Computed values

## ZnAg5 (R32, #155)
r²SCAN results
elastic constant (C11): 145 GPa
elastic constant (C12): 97.4 GPa
elastic constant (C13): 71.9 GPa
elastic constant (C33): 167 GPa
elastic constant (C44): 20.8 GPa
elastic constant (C14): -2.2 GPa

## MoGd2O6 (I4_1/acd, #142)
r²SCAN results
elastic constant (C11): 198 GPa
elastic constant (C12): 64.4 GPa
elastic constant (C13): 80.1 GPa
elastic constant (C33): 240 GPa
elastic constant (C44): 38.0 GPa
elastic constant (C66): 42.4 GPa

## TaNbRh2Sn2 (Pm)
r²SCAN results
elastic constant (C44): 77.5 GPa
elastic constant (C55): 77.4 GPa
elastic constant (C66): 67.7 GPa
elastic constant (C15): 0.0 GPa
elastic constant (C25): 0.0 GPa
elastic constant (C35): 0.0 GPa

## Ni5S4 (I-42m, #121)
r²SCAN results
elastic constant (C11): 161 GPa
elastic constant (C12): 79.3 GPa
elastic constant (C13): 96.8 GPa
elastic constant (C33): 207 GPa
elastic constant (C44): 43.8 GPa
elastic constant (C66): 50.4 GPa

## La4SiTe3 (P2/c, #13)
r2SCAN+rVV10 results
elastic constant (C46): 20.9 GPa

## Na3AlTe3 (P21/c)
r2SCAN+rVV10 results
elastic constant (C46): 2.1 GPa

## Zn9Mg2Ba (R-3m, #166)
r²SCAN results
elastic constant (C11): 108 GPa
elastic constant (C12): 47.6 GPa
elastic constant (C13): 33.2 GPa
elastic constant (C33): 143 GPa
elastic constant (C44): 33.8 GPa
elastic constant (C14): 7.5 GPa

## Y5Lu3O12 (P1, #1)
r²SCAN results
elastic constant (C45): 9.7 GPa
elastic constant (C46): -0.2 GPa
elastic constant (C56): -0.1 GPa

## LaB2C2 (P4/mbm, #127)
r²SCAN results
elastic constant (C11): 426 GPa
elastic constant (C12): 177 GPa
elastic constant (C13): 52.5 GPa
elastic constant (C33): 229 GPa
elastic constant (C44): 90.4 GPa
elastic constant (C66): 185 GPa

## NH4HF2 (Pmna, #53)
r2SCAN+rVV10 results
elastic constant (C44): 16.1 GPa
elastic constant (C55): 9.3 GPa
elastic constant (C66): 9.4 GPa

## CaLiSi2 (Pnma, #62)
r²SCAN results
elastic constant (C44): 37.0 GPa
elastic constant (C55): 34.4 GPa
elastic constant (C66): 45.4 GPa

## NbZr5C6 (C2/m, #12)
r²SCAN results
elastic constant (C11): 489 GPa
elastic constant (C12): 119 GPa
elastic constant (C13): 125 GPa
elastic constant (C22): 489 GPa
elastic constant (C23): 126 GPa
elastic constant (C33): 483 GPa

## SrPt3O6 (Cmmm)
r²SCAN results
elastic constant (C44): 40.6 GPa
elastic constant (C55): 41.8 GPa
elastic constant (C66): 95.0 GPa

## Al4Zn3AgBa2 (P-4m2, #115)
r²SCAN results
elastic constant (C11): 102 GPa
elastic constant (C12): 15.1 GPa
elastic constant (C13): 42.0 GPa
elastic constant (C33): 73.5 GPa
elastic constant (C44): 33.6 GPa
elastic constant (C66): 23.3 GPa

## AgGe2Te4 (P-42m, #111)
r2SCAN+rVV10 results
remark: elastically unstable
elastic constant (C11): 41.3 GPa
elastic constant (C12): 27.6 GPa
elastic constant (C13): 23.5 GPa
elastic constant (C33): 37.8 GPa
elastic constant (C44): 15.5 GPa
elastic constant (C66): -7.7 GPa

## Sr4Ba2As3O2 (I4/mmm, #139)
r2SCAN+rVV10 results
elastic constant (C11): 79.3 GPa
elastic constant (C12): 38.5 GPa
elastic constant (C13): 30.0 GPa
elastic constant (C33): 68.8 GPa
elastic constant (C44): 18.4 GPa
elastic constant (C66): 40.4 GPa

## MnSrSbO6 (P312, #149)
r2SCAN+U results
elastic constant (C11): 187 GPa
elastic constant (C12): 132 GPa
elastic constant (C13): 60.4 GPa
elastic constant (C33): 111 GPa
elastic constant (C44): 40.9 GPa
elastic constant (C15): 16.9 GPa

## WInO4 (Cmmm, #65)
r2SCAN+U results
elastic constant (C44): 71.7 GPa
elastic constant (C55): 127 GPa
elastic constant (C66): 37.0 GPa

## barium nickel pyrophosphate (P-1, #2)
r2SCAN+U results
elastic constant (C11): 198 GPa
elastic constant (C12): 36.0 GPa
elastic constant (C13): 49.2 GPa
elastic constant (C22): 70.3 GPa
elastic constant (C23): 26.3 GPa
elastic constant (C33): 140 GPa

## Ta2NbMo5 (I4/mmm)
r²SCAN results
elastic constant (C11): 370 GPa
elastic constant (C12): 214 GPa
elastic constant (C13): 153 GPa
elastic constant (C33): 431 GPa
elastic constant (C44): 79.6 GPa
elastic constant (C66): 139 GPa

## Ga2PdYb (Cmcm, #63)
r²SCAN results
elastic constant (C11): 160 GPa
elastic constant (C12): 66.6 GPa
elastic constant (C13): 82.0 GPa
elastic constant (C22): 135 GPa
elastic constant (C23): 58.7 GPa
elastic constant (C33): 117 GPa

## C8H4CuN2O4 (Pnma, #62)
r2SCAN+rVV10 results
elastic constant (C44): 4.8 GPa
elastic constant (C55): 15.0 GPa
elastic constant (C66): 0.7 GPa

## UMnBa3S6 (R-3c, #167)
r2SCAN+rVV10 results
elastic constant (C11): 97.4 GPa
elastic constant (C12): 36.1 GPa
elastic constant (C13): 28.9 GPa
elastic constant (C33): 124 GPa
elastic constant (C44): 29.9 GPa
elastic constant (C14): 3.0 GPa

## Zn2Mg2Y3 (C2/m, #12)
r²SCAN results
elastic constant (C44): 22.4 GPa
elastic constant (C55): 18.6 GPa
elastic constant (C66): 36.0 GPa
elastic constant (C15): -12.5 GPa
elastic constant (C25): 9.3 GPa
elastic constant (C35): 4.6 GPa

## C15H16O2S (P-1)
r2SCAN+rVV10 results
elastic constant (C45): 0.5 GPa
elastic constant (C46): 1.2 GPa
elastic constant (C56): -0.3 GPa

## C9H17NO4 (P21)
r2SCAN+rVV10 results
elastic constant (C44): 14.9 GPa
elastic constant (C55): 8.2 GPa
elastic constant (C66): 12.8 GPa
elastic constant (C15): -1.6 GPa
elastic constant (C25): 1.4 GPa
elastic constant (C35): -0.7 GPa

## Ni4Zr3Si2 (P-62m, #189)
r²SCAN results
elastic constant (C11): 248 GPa
elastic constant (C12): 101 GPa
elastic constant (C13): 154 GPa
elastic constant (C33): 216 GPa
elastic constant (C44): 108 GPa

## Fe8Mo3Nb (P3m1, #156)
r²SCAN results
elastic constant (C11): 351 GPa
elastic constant (C12): 126 GPa
elastic constant (C13): 119 GPa
elastic constant (C33): 358 GPa
elastic constant (C44): 98.7 GPa
elastic constant (C14): 1.8 GPa

## SrCrAs2O8 (C2/m, #12)
r2SCAN+U results
elastic constant (C44): 52.6 GPa
elastic constant (C55): 48.9 GPa
elastic constant (C66): 46.8 GPa
elastic constant (C15): -20.2 GPa
elastic constant (C25): -18.9 GPa
elastic constant (C35): -15.3 GPa

## Sr13Ni2 (P-1)
r²SCAN results
elastic constant (C11): 26.5 GPa
elastic constant (C12): 6.9 GPa
elastic constant (C13): 7.3 GPa
elastic constant (C22): 24.3 GPa
elastic constant (C23): 10.1 GPa
elastic constant (C33): 24.4 GPa

## C16H14K2N6O5 (C2)
r2SCAN+rVV10 and r2SCAN results
elastic constant (C46): 1.5 GPa

## KPu2F8 (C2/m)
r²SCAN results
elastic constant (C44): 10.5 GPa
elastic constant (C55): 28.6 GPa
elastic constant (C66): 11.2 GPa
elastic constant (C15): -3.2 GPa
elastic constant (C25): -11.0 GPa
elastic constant (C35): -22.9 GPa